Calculated properties

Calculations on Sr3Sb2O8 (R-3m) ((0001) plane strained biaxially by +1%) with G0W0+BSE yield a ground-state direct-exciton binding energy of 0.942 eV, a lowest dipole-allowed exciton energy of 4.450 eV and a refractive index n at 589 nm with electron-hole interaction of 1.852.
Calculations on Ag4AuF5 (Immm) with r²SCAN yield an elastic tensor component C11 of 71.8 GPa, an elastic tensor component C12 of 86.5 GPa, an elastic tensor component C13 of 35.1 GPa, an elastic tensor component C22 of 137 GPa, an elastic tensor component C23 of 57.9 GPa and an elastic tensor component C33 of 131 GPa.
Calculations on a lead vacancy in marrite (AgPbAsS3) with r2SCAN with HSE06 band edges (remark: further charges may be stable) yield an ε(2+/2-) − Ev of 0.53 eV and an Ec − ε(2+/2-) of 1.56 eV.
Calculations on ScTaTi2P2 (I4mm) with LDA yield a density of states N(E) averaged over approximately EF ± 0.2 eV of 0.520 states/eV per atom.
Calculations on V4As3 (C2/m) with r²SCAN yield an elastic tensor component C44 of 81.8 GPa, an elastic tensor component C55 of 79.4 GPa, an elastic tensor component C66 of 99.5 GPa, an elastic tensor component C15 of -16.8 GPa, an elastic tensor component C25 of 17.2 GPa and an elastic tensor component C35 of 23.6 GPa.
Calculations on scandium at the aluminum position (site 3 of 4) in GaAl2N2P (P1) (1 in every 8 substituted) with HSE (remark: doubtful: it includes the strain energy of another functional's geometry) yield a substitution energy of -1.50 eV.
Calculations on Cd4Be3Si3O12S (P-43n) (for T = 600 K) with r²SCAN yield a cubic anharmonic force as a percentage of the harmonic force at classical thermal displacements of 20, a 100 × τ_4ph⁻¹/τ_total⁻¹ for heat-carrying modes of 12 and a coherence contribution to lattice thermal conductivity in percent of 19.
With HSE, we obtain for K2ZnGeBr6 (R3) a computed Eg of 3.53 eV.
Calculations on the (001) facet of Ag2CdSiTeS3 (Cm) with r²SCAN (remark: may be polar) yield a γ_surf of 0.83 J/m^2.
Calculations on Ti5Ag (Cmmm) with r2SCAN+rVV10 yield a volume per atom of 17.0 Å³ per atom.
Calculations on hexagonal ZnO(11-20) with a rhombohedral Al4C3(0001) overlayer, coincidence cell 3 with r2SCAN+rVV10 with HSE06 band edges yield a valence band lineup (Al4C3 measured from ZnO) of 1.76 eV and a conduction band lineup (Al4C3 measured from ZnO) of 1.38 eV.
Calculations on fluorine at the oxygen position in pyrite-type SnO2 with r2SCAN with HSE06 band edges yield an ε(1+/0) − Ev of 2.56 eV and an Ec − ε(1+/0) of 0.01 eV.